{"formula": "LaY3Sc4O12", "sg": "Pm", "case": "holes", "xc": "HSE06 + SOC", "Seebeck coefficient α for a doping density of 1e+18/cm³ at 300 K [uV/K]": 582, "Seebeck coefficient α for a doping density of 1e+19/cm³ at 300 K [uV/K]": 386, "Seebeck coefficient α for a doping density of 1e+20/cm³ at 300 K [uV/K]": 207, "Seebeck coefficient α for a doping density of 1e+21/cm³ at 300 K [uV/K]": 98}
{"formula": "alpha-Be3N2", "case": "holes in the valence band", "xc": "HSE06 + SOC", "Seebeck coefficient α for a doping density of 1e+18/cm³ at 300 K [uV/K]": 643, "Seebeck coefficient α for a doping density of 1e+19/cm³ at 300 K [uV/K]": 445, "Seebeck coefficient α for a doping density of 1e+20/cm³ at 300 K [uV/K]": 251, "Seebeck coefficient α for a doping density of 1e+21/cm³ at 300 K [uV/K]": 87}
{"formula": "tetragonal LaOCl", "sg": "P4/nmm, No. 129", "case": "conduction-band electrons", "xc": "HSE06 + SOC", "Seebeck coefficient α for a doping density of 1e+18/cm³ at 300 K [uV/K]": -425, "Seebeck coefficient α for a doping density of 1e+19/cm³ at 300 K [uV/K]": -233, "Seebeck coefficient α for a doping density of 1e+20/cm³ at 300 K [uV/K]": -82}
{"formula": "Ti3Sn2O10", "sg": "Cmm2", "case": "holes", "xc": "HSE06 + SOC", "Seebeck coefficient α for a doping density of 1e+18/cm³ at 300 K [uV/K]": 560, "Seebeck coefficient α for a doping density of 1e+19/cm³ at 300 K [uV/K]": 363, "Seebeck coefficient α for a doping density of 1e+20/cm³ at 300 K [uV/K]": 175, "Seebeck coefficient α for a doping density of 1e+21/cm³ at 300 K [uV/K]": 51}
{"formula": "chalcopyrite ZnGeAs2", "case": "conduction-band electrons", "xc": "r2SCAN + SOC", "remark": "The undoped crystal's own electrons and holes change the coefficient by 10 μV/K or more up to 10¹⁸ per cm³ at 900 K, and the second set's often at heavier doping and lower temperature too. Those values hang on the gap, and on giving electrons and holes the same relaxation time. r2SCAN usually makes a gap too narrow. HSE06 gives these bands a gap of 0.96 eV", "Seebeck coefficient α for a doping density of 1e+18/cm³ at 300 K [uV/K]": -124, "Seebeck coefficient α for a doping density of 1e+19/cm³ at 300 K [uV/K]": -73, "Seebeck coefficient α for a doping density of 1e+20/cm³ at 300 K [uV/K]": -85}
{"formula": "In6Se7", "sg": "P2_1/m, No. 11", "case": "conduction-band electrons", "xc": "HSE06 + SOC", "Seebeck coefficient α for a doping density of 1e+18/cm³ at 300 K [uV/K]": -334, "Seebeck coefficient α for a doping density of 1e+19/cm³ at 300 K [uV/K]": -155, "Seebeck coefficient α for a doping density of 1e+20/cm³ at 300 K [uV/K]": -78, "Seebeck coefficient α for a doping density of 1e+21/cm³ at 300 K [uV/K]": -24}
{"formula": "LiMg2Tl", "sg": "Fm-3m", "case": "electrons", "xc": "HSE06 + SOC", "Seebeck coefficient α for a doping density of 1e+18/cm³ at 300 K [uV/K]": -7, "Seebeck coefficient α for a doping density of 1e+19/cm³ at 300 K [uV/K]": -7, "Seebeck coefficient α for a doping density of 1e+20/cm³ at 300 K [uV/K]": -7, "Seebeck coefficient α for a doping density of 1e+21/cm³ at 300 K [uV/K]": -9}
{"formula": "HfZr2Se6", "sg": "P-3m1, No. 164", "case": "holes in the valence band", "xc": "HSE06 + SOC", "Seebeck coefficient α for a doping density of 1e+18/cm³ at 300 K [uV/K]": 474, "Seebeck coefficient α for a doping density of 1e+19/cm³ at 300 K [uV/K]": 280, "Seebeck coefficient α for a doping density of 1e+20/cm³ at 300 K [uV/K]": 116}
{"formula": "rutile TiO2", "sg": "P42/mnm", "case": "electrons", "xc": "HSE06 + SOC", "Seebeck coefficient α for a doping density of 1e+18/cm³ at 300 K [uV/K]": -710, "Seebeck coefficient α for a doping density of 1e+19/cm³ at 300 K [uV/K]": -512, "Seebeck coefficient α for a doping density of 1e+20/cm³ at 300 K [uV/K]": -319, "Seebeck coefficient α for a doping density of 1e+21/cm³ at 300 K [uV/K]": -147}
{"formula": "RuMo2Se4", "sg": "P-1, No. 2", "case": "conduction-band electrons", "xc": "r2SCAN + SOC", "remark": "The undoped crystal's own electrons and holes change the coefficient by 10 μV/K or more up to 10¹⁸ per cm³ at 600 K and up to 10¹⁹ at 900 K, and the second set's often at heavier doping and lower temperature too. Those values hang on the gap, and on giving electrons and holes the same relaxation time. r2SCAN usually makes a gap too narrow. HSE06 gives these bands a gap of 0.85 eV", "Seebeck coefficient α for a doping density of 1e+18/cm³ at 300 K [uV/K]": -500, "Seebeck coefficient α for a doping density of 1e+19/cm³ at 300 K [uV/K]": -306, "Seebeck coefficient α for a doping density of 1e+20/cm³ at 300 K [uV/K]": -139, "Seebeck coefficient α for a doping density of 1e+21/cm³ at 300 K [uV/K]": -59}
{"formula": "BiSbS3", "sg": "Pnma, No. 62", "case": "conduction-band electrons", "xc": "r2SCAN + SOC", "remark": "The undoped crystal's own electrons and holes change the coefficient by 10 μV/K or more up to 10¹⁸ per cm³ at 900 K, and the second set's often at heavier doping and lower temperature too. Those values hang on the gap, and on giving electrons and holes the same relaxation time. r2SCAN usually makes a gap too narrow. HSE06 gives these bands a gap of 1.39 eV", "Seebeck coefficient α for a doping density of 1e+18/cm³ at 300 K [uV/K]": -475, "Seebeck coefficient α for a doping density of 1e+19/cm³ at 300 K [uV/K]": -282, "Seebeck coefficient α for a doping density of 1e+20/cm³ at 300 K [uV/K]": -120, "Seebeck coefficient α for a doping density of 1e+21/cm³ at 300 K [uV/K]": -9}
{"formula": "LaCuMg2S4", "sg": "Cmcm, No. 63", "case": "conduction-band electrons", "xc": "r2SCAN + SOC", "Seebeck coefficient α for a doping density of 1e+18/cm³ at 300 K [uV/K]": -409, "Seebeck coefficient α for a doping density of 1e+19/cm³ at 300 K [uV/K]": -219, "Seebeck coefficient α for a doping density of 1e+20/cm³ at 300 K [uV/K]": -75, "Seebeck coefficient α for a doping density of 1e+21/cm³ at 300 K [uV/K]": -19}
{"formula": "SrTiSi2O7", "sg": "Cmcm", "case": "holes", "xc": "HSE06 + SOC", "Seebeck coefficient α for a doping density of 1e+18/cm³ at 300 K [uV/K]": 658, "Seebeck coefficient α for a doping density of 1e+19/cm³ at 300 K [uV/K]": 459, "Seebeck coefficient α for a doping density of 1e+20/cm³ at 300 K [uV/K]": 261, "Seebeck coefficient α for a doping density of 1e+21/cm³ at 300 K [uV/K]": 75}
{"formula": "Ga7AlO12", "sg": "P-1, No. 2", "case": "conduction-band electrons", "xc": "r2SCAN + SOC", "Seebeck coefficient α for a doping density of 1e+18/cm³ at 300 K [uV/K]": -332, "Seebeck coefficient α for a doping density of 1e+19/cm³ at 300 K [uV/K]": -150, "Seebeck coefficient α for a doping density of 1e+20/cm³ at 300 K [uV/K]": -41}
{"formula": "Ag3ZrF7", "sg": "Cm", "case": "holes", "xc": "HSE06 + SOC", "remark": "The holes are so heavy that they may hop rather than move in bands, which the calculation assumes", "Seebeck coefficient α for a doping density of 1e+18/cm³ at 300 K [uV/K]": 813, "Seebeck coefficient α for a doping density of 1e+19/cm³ at 300 K [uV/K]": 615, "Seebeck coefficient α for a doping density of 1e+20/cm³ at 300 K [uV/K]": 416, "Seebeck coefficient α for a doping density of 1e+21/cm³ at 300 K [uV/K]": 218}
{"formula": "Ca5(BO3)3F", "sg": "Cm", "case": "electrons", "xc": "HSE06 + SOC", "Seebeck coefficient α for a doping density of 1e+18/cm³ at 300 K [uV/K]": -422, "Seebeck coefficient α for a doping density of 1e+19/cm³ at 300 K [uV/K]": -230, "Seebeck coefficient α for a doping density of 1e+20/cm³ at 300 K [uV/K]": -78}
{"formula": "Fe2P-type Pd2Ge", "case": "holes in the valence band", "xc": "HSE06 + SOC", "Seebeck coefficient α for a doping density of 1e+18/cm³ at 300 K [uV/K]": 3, "Seebeck coefficient α for a doping density of 1e+19/cm³ at 300 K [uV/K]": 3, "Seebeck coefficient α for a doping density of 1e+20/cm³ at 300 K [uV/K]": 3, "Seebeck coefficient α for a doping density of 1e+21/cm³ at 300 K [uV/K]": 3}
{"formula": "alpha-Sn", "case": "conduction-band electrons", "xc": "HSE06 + SOC", "Seebeck coefficient α for a doping density of 1e+18/cm³ at 300 K [uV/K]": -176, "Seebeck coefficient α for a doping density of 1e+19/cm³ at 300 K [uV/K]": -192, "Seebeck coefficient α for a doping density of 1e+20/cm³ at 300 K [uV/K]": -70}
{"formula": "berlinite (AlPO4)", "sg": "P3_121, No. 152", "case": "holes in the valence band", "xc": "r2SCAN + SOC", "remark": "The holes are so heavy that they may hop rather than move in bands, which the calculation assumes", "Seebeck coefficient α for a doping density of 1e+18/cm³ at 300 K [uV/K]": 780, "Seebeck coefficient α for a doping density of 1e+19/cm³ at 300 K [uV/K]": 582, "Seebeck coefficient α for a doping density of 1e+20/cm³ at 300 K [uV/K]": 384, "Seebeck coefficient α for a doping density of 1e+21/cm³ at 300 K [uV/K]": 186}
{"formula": "AgCuO2", "sg": "C2/m, No. 12", "case": "conduction-band electrons", "xc": "r2SCAN + SOC", "remark": "The undoped crystal's own electrons and holes change the coefficient by 10 μV/K or more up to 10²⁰ per cm³ at 300 K, up to 10²¹ at 600 K and up to 10²¹ at 900 K, and the second set's often at heavier doping and lower temperature too. Those values hang on the overlap, and on giving electrons and holes the same relaxation time. r2SCAN can close a real gap. HSE06 gives these bands a gap of 0.83 eV", "Seebeck coefficient α for a doping density of 1e+18/cm³ at 300 K [uV/K]": -22, "Seebeck coefficient α for a doping density of 1e+19/cm³ at 300 K [uV/K]": -25, "Seebeck coefficient α for a doping density of 1e+20/cm³ at 300 K [uV/K]": -56, "Seebeck coefficient α for a doping density of 1e+21/cm³ at 300 K [uV/K]": -105}
{"formula": "InAl2P3", "sg": "Cc, No. 9", "case": "conduction-band electrons", "xc": "r2SCAN + SOC", "Seebeck coefficient α for a doping density of 1e+18/cm³ at 300 K [uV/K]": -436, "Seebeck coefficient α for a doping density of 1e+19/cm³ at 300 K [uV/K]": -252, "Seebeck coefficient α for a doping density of 1e+20/cm³ at 300 K [uV/K]": -110, "Seebeck coefficient α for a doping density of 1e+21/cm³ at 300 K [uV/K]": -31}
{"formula": "Hf(CN2)2", "sg": "Pbcn, No. 60", "case": "conduction-band electrons", "xc": "r2SCAN + SOC", "Seebeck coefficient α for a doping density of 1e+18/cm³ at 300 K [uV/K]": -532, "Seebeck coefficient α for a doping density of 1e+19/cm³ at 300 K [uV/K]": -336, "Seebeck coefficient α for a doping density of 1e+20/cm³ at 300 K [uV/K]": -167, "Seebeck coefficient α for a doping density of 1e+21/cm³ at 300 K [uV/K]": -85}
{"formula": "Y3InO6", "sg": "Cmc2_1, No. 36", "case": "holes in the valence band", "xc": "r2SCAN + SOC", "Seebeck coefficient α for a doping density of 1e+18/cm³ at 300 K [uV/K]": 719, "Seebeck coefficient α for a doping density of 1e+19/cm³ at 300 K [uV/K]": 521, "Seebeck coefficient α for a doping density of 1e+20/cm³ at 300 K [uV/K]": 324, "Seebeck coefficient α for a doping density of 1e+21/cm³ at 300 K [uV/K]": 134}
{"formula": "Rb2(N3)I", "sg": "P4/mbm, No. 127", "case": "conduction-band electrons", "xc": "r2SCAN + SOC", "Seebeck coefficient α for a doping density of 1e+18/cm³ at 300 K [uV/K]": -480, "Seebeck coefficient α for a doping density of 1e+19/cm³ at 300 K [uV/K]": -285, "Seebeck coefficient α for a doping density of 1e+20/cm³ at 300 K [uV/K]": -121, "Seebeck coefficient α for a doping density of 1e+21/cm³ at 300 K [uV/K]": -37}